Simulation summary

| crystal | space group | case | theory | remark | result |
|---|---|---|---|---|---|
| SnGe₃S₂Se₂ | R3m, No. 160 | -0.5% biaxial strain parallel to (0001) | DFT-PBEsol | - | cell parameter a 3.884 Å; cell parameter along the c axis 39.66 Å; ρ_calc 5.370 g/cm³; average distance from each atom to its closest neighbor 2.656 Å; shortest Se nearest-neighbour distance 2.661 Å; longest Se bond length in the first coordination shell 2.922 Å |
| InAl₃N₄ | Amm2, No. 38 | - | DFT-r2SCAN | - | cell parameter a 3.193 Å; lattice parameter b 6.421 Å; cell parameter along the c axis 9.078 Å |
| BaRhAl₂ | Pnma, No. 62 | - | DFT-r2SCAN | - | plasma frequency ωp 1.91 eV; square root of the mean-square Fermi velocity 2.13 ×10⁵ m/s; product of electrical resistivity ρ and carrier mean free path λ 31.4 ×10⁻¹⁶ Ω m²; minimum plasma frequency 1.88 eV; maximum Drude plasma frequency 1.96 eV; resistivity–mean free path product along the best axis 30.7 ×10⁻¹⁶ Ω m² |
| Y₅ZnGa₂ | I4/mcm, No. 140 | - | DFT-r2SCAN | - | Y 4d contribution to N(EF) in states per eV per Y atom 0.89; Zn 3d contribution to N(EF) in states per eV per Zn atom 0.010; Ga 4s contribution to N(EF) in states per eV per Ga atom 0.024; Ga 4p contribution to N(EF) in states per eV per Ga atom 0.32 |
| NaGaP₂Se₆ | P3̄1c, No. 163 | - | DFT-HSE06 | - | theoretical band gap Eg 1.98 eV |
| HgCdO₂ | C2/m, No. 12 | (100) facet, O-terminated, with HgCd beneath, from the bulk band edges | DFT-HSE06 | - | E_vac − E_CBM 4.70 eV |
| C12H16Cu2N8 | Fdd2 | - | DFT-HSE06 | - | theoretical minimum direct energy gap 4.33 eV; theoretical band gap with SOC 4.25 eV |
| CsCdCl₂Br | P4/mmm, No. 123 | S on the Cl site (S(Cl)), 1-in-12 replacement | HISS | doubtful | theoretical largest gap near EF 2.681 eV |
| La₂Ag₂O₂TeS | P4mm, No. 99 | - | DFT-r2SCAN | - | 4d orbital population per Ag atom (occupied states) 9.9; centre of gravity of the occupied Ag 4d states with respect to the top of the valence band -4.12 eV; 5d orbital population per La atom (occupied states) 1.3; centre of gravity of the occupied La 5d states with respect to the top of the valence band -3.66 eV; 4f orbital population per La atom (occupied states) 0.2; centre of gravity of the occupied La 4f states with respect to the top of the valence band -2.77 eV |
| Ti₂WCr₃ | P4/mmm, No. 123 | - | PBEsol+DMFT | - | largest paramagnetic-state d-shell local moment at long times 1.601 Bohr magnetons; largest instantaneous d-electron local moment 2.541 Bohr magnetons; m*/m_band 1.919 |
| K₄CrNp₃S₈ | R3̄m, No. 166 | - | DFT-HSE06 | - | theoretical band gap Eg 0.56 eV |
| Zr₂MnNi₃ | P6₃/mmc, No. 194 | - | DFT-r2SCAN | - | 4d orbital population per Zr atom (occupied states) 3.2; Zr 4d-band center vs. EF (occupied states) -2.40 eV; 3d orbital population per Mn atom (occupied states) 5.7; Mn 3d-band center vs. EF (occupied states) -2.70 eV; 3d orbital population per Ni atom (occupied states) 8.8; Ni 3d-band center vs. EF (occupied states) -2.36 eV |